DFT results

DFT-r2SCAN predicts that Ca4BeSi2N6 (Fddd) has a cell volume per atom of 13 Å³ per atom. PET-OMAD-S (machine-learned potential) predicts that Au2CuIn (P-6m2) has a bulk elastic modulus of 119 GPa. r2SCAN, for the best-conducting or the mean polarisation predicts that KNb2O5 (Cmmm) has an energy of the lowest-lying plasmon mode for the most conducting or the mean polarization of 1.97 eV. PBE+D3(BJ) gives a sheet of V2O2ClBr (Pmm2) (1 layer) an energy of cleavage of 0.3 J m⁻². PET-OMat-S (machine-learned potential) predicts that ZrTiS2Se2 (Pm) (remark: doubtful: it includes the strain energy of another functional's geometry) has an E_form of -1.3 eV atom⁻¹. DFT-HSE06 predicts that Nb2O5 (P41212) has a calculated minimum direct band gap of 4.43 eV. In the lab, Nb2O5 (orthorhombic, Pbam) shows a band gap of 3.5 eV. DFT-r2SCAN gives RbMnTi2O6 (Immm) an E_form of -2.8 eV atom⁻¹. r2SCAN+rVV10 gives Cd2(BF4)As (I-42d) a calculated minimum direct band gap of 2.54 eV.